First-principles data

| compound | space group | case | method | remark | result |
|---|---|---|---|---|---|
| B2Al3N3P2 | R3m | - | SCAN | doubtful: it includes the strain energy of another functional's geometry | formation enthalpy -0.64 eV/atom |
| glaserite-type K3NaMo2O8 | P-3m1 | - | r2SCAN | - | magnitude of C_Q(Mo) 2.81 MHz; Mo NQR frequency ν_NQR (highest line) 0.842 MHz |
| La5YSc2O12 | P1 | - | MACE-MPA-0 (machine-learned potential) | - | bulk elastic modulus 119 GPa |
| Li3Ga2BTe2S4 | I-42d | - | r2SCAN | - | magnetic moment 0.00 μB/atom |
| KScSiS4 | C2/m | - | HSEsol | - | formation enthalpy -1.48 eV/atom |
| AgZnAl2 | C2/m | - | r2SCAN | - | optical absorption per unit volume of a small spherical particle in water between 400 and 700 nm 8.3 μm²/μm³; optical absorption per unit volume of a small spherical particle in water between 700 and 1350 nm 1.8 μm²/μm³ |
| Sc3Hf | Pmm2 | - | r2SCAN | - | V/N 23.9 Å³/atom |
| BaHI3O9 | P21/c | H vacancy defect | r2SCAN with HSE06 band edges | - | (0/-1) defect level above the top of the valence band 1.43 eV; (0/-1) defect level below the bottom of the conduction band 3.31 eV |
| ruthenium monoboride(10-12) | P63/mmc | - | r2SCAN | - | surface energy 2.25 J/m² |
| orthorhombic CsPbBr3 (010) with a Li2S (110) overlayer | - | - | r2SCAN+rVV10 | - | work of separation (WoS) 0.603 J/m²; shortest interfacial contact distance 2.48 Å; interfacial dipole -0.513 eV |
| C14H17N5OS2Zn | P-1 | - | r2SCAN+rVV10 shifted to the HSE06 gap | - | RI (long-wavelength limit) 1.78; ε_∞ 3.18; real refractive index (589 nm) 1.84; long-wavelength refractive-index anisotropy 0.125; refractive-index anisotropy at 589 nm 0.154; Abbe number (ν_d) 16 |
| luzonite-type InGa3P4 | - | - | r2SCAN | - | wavenumber of the most intense Raman band 340 cm-1; area percentage of the strongest Raman peak 64; absolute Raman efficiency of the dominant peak 760 ×10⁻⁹ per cm per sr; Raman efficiency (total) 1200 ×10⁻⁹ per cm per sr; ⟨ε_∞⟩ 9.54 |
| K3Tl3AgBr8 | C2/m | - | r2SCAN+rVV10 | - | electron effective mass m* 17.00 mₑ |
| Li4AlTcO6 | C2 | - | r2SCAN | - | zz component of the Al electric-field-gradient tensor in its principal axis system 0.79 ×10²¹ V/m²; aluminum electric field gradient (EFG) asymmetry parameter 0.35; magnitude of C_Q(Al) 2.80 MHz; Al NQR frequency ν_NQR (highest line) 0.820 MHz; zz component of the Tc electric-field-gradient tensor in its principal axis system -11.0 ×10²¹ V/m²; technetium electric field gradient (EFG) asymmetry parameter 0.45 |
| Y3Ru3InGa8 | Pm-3m | - | r2SCAN | - | bare Drude plasma energy 3.38 eV; lowest volume plasmon energy E_p 15.18 eV; opaque-surface solar absorptance α_sol 46 %; visible light transmission (VLT) through a 10 nm film 20 %; mean ε2 over 800–2500 nm (interband only, no Drude term) 23 |
| carbon dioxide | P42/mnm | 2 GPa | DD-r2SCANH | - | calculated electronic band gap 11.57 eV |